[r2SCAN] Fe3Na8S8 (C2): heat of formation = -1.1 eV atom⁻¹
[r2SCAN] Cs3O4P (Pmmn): heat of formation = -2.3 eV atom⁻¹ [lab value: Cs3O4P (Pnma): formation enthalpy -1909 kJ/mol (298 K)]
[WC] WTaCSi (P3m1): heat of formation = -0.2 eV atom⁻¹
[r2SCAN] Lu5Ni2In4 (Pbam): heat of formation = -0.6 eV atom⁻¹